First-principles data

F2Ra2Te [P-3m1, trigonal] by r2SCANh → magnetic moment per formula unit 0.00 μB
Nb5TcNi2B6 [Amm2] by r2SCAN meta-GGA → net moment 0.00 μB/formula unit
Fe5Pt4Pd [Pmmm] by AM05 (remark: another spin order may be lower) → total spin moment 16.16 μB per formula unit
BaNaO6Ta2 [P4/mmm, tetragonal] by r2SCAN meta-GGA → magnetic moment 0.00 μB per formula unit
CrRuO4 [Cmmm] by r2SCAN+U → total spin moment 0.2 μB per formula unit
CoSi2Y [Cmcm, orthorhombic] by r2SCAN meta-GGA → total spin moment per formula unit 0.00 μB
M'-O4TaTm by r2SCAN meta-GGA (remark: 4f moments left out) → total spin moment 0.00 μB/formula unit
CMnZr [I-4m2, tetragonal] by GGA-PBEsol (remark: another spin order may be lower) → net magnetisation 1.91 μB per formula unit
Ca2H2O3 [P-3m1, trigonal] by r2SCAN+rVV10 → net moment m per formula unit 0.00 Bohr magnetons
Au6Mo3Pt6W [I4mm, tetragonal] by GGA-PBE (remark: another spin order may be lower) → magnetic moment per formula unit 7.66 μB
C2HfO6 [P21/c, monoclinic] by r2SCAN+rVV10 → total spin moment 0.00 μB per formula unit
AuCoCuNi2 [P4mm, tetragonal] by HSE06 hybrid DFT (remark: doubtful: the cell isn't fully relaxed; another spin order may be lower) → net magnetic moment 4.15 μB per formula unit
Al6Fe2NaSi3 [P6/mmm, hexagonal] by GGA-PBE → total magnetic moment per formula unit 0.00 μB
NbRe3S6Se2 [P3m1, trigonal] by r2SCAN+D3(BJ)-ATM (remark: doubtful; another spin order may be lower) → total spin moment per formula unit 2.01 μB
O3W [P21/c, monoclinic] by HSEsol → total spin moment 0.00 μB/formula unit
Cu2NiO5W [P-1, triclinic] by r2SCAN+U → magnetic moment 0.00 μB/formula unit
Ti5Se4S2Cl8 [P-1] by r2SCAN+rVV10 → net moment per formula unit 0.00 μB
BrClTi [P4/nmm, tetragonal] by DFT-LDA (remark: another spin order may be lower) → total magnetic moment 2.00 μB per formula unit
BeS3V [C2221, orthorhombic] by r2SCAN+rVV10 → net moment m per formula unit 0.00 Bohr magnetons
As4GeTh5 [Immm, orthorhombic] by r2SCAN meta-GGA → net moment m per formula unit 0.00 Bohr magnetons
FeMoNiPt [P4mm, tetragonal] by GGA-PBEsol (remark: another spin order may be lower) → total spin moment 3.35 μB per formula unit
DySe [Fm-3m] by r2SCAN meta-GGA (remark: 4f moments left out) → magnetic moment 0.00 μB/formula unit
CTlZr2 MAX phase by r2SCAN meta-GGA → net moment 0.00 μB/formula unit
As2SnTe4 [R-3m, rhombohedral] by r2SCAN+rVV10 → magnetic moment per formula unit 0.00 μB
Na2Ru2O7 [C2/m] by r2SCAN meta-GGA → total magnetic moment per formula unit 0.00 μB
Cr2CuSe4 [Fd-3m, cubic] by GGA-PBEsol → total magnetic moment 5.15 μB per formula unit
MgCdCoAs2O8 [P1] by GGA-PBEsol (remark: another spin order may be lower) → total spin moment 3.00 μB per formula unit
RaSr7Nb16O32 [Cm] by r2SCANh → total spin moment per formula unit 0.00 μB
DyOCl [P4/nmm] by PBE0 (remark: other calculations of this phase find no net moment) → magnetic moment per formula unit 5.00 μB
EuGeN2 [P3m1, trigonal] by GGA-PBEsol (remark: another spin order may be lower) → total spin moment per formula unit 6.69 μB
Bi2NiO6 [Pnnm, orthorhombic] by r2SCAN+U → total spin moment 0.00 μB per formula unit
Nb4O13Rb2V2 [C2/m, monoclinic] by r2SCAN meta-GGA → magnetic moment per formula unit 0.00 μB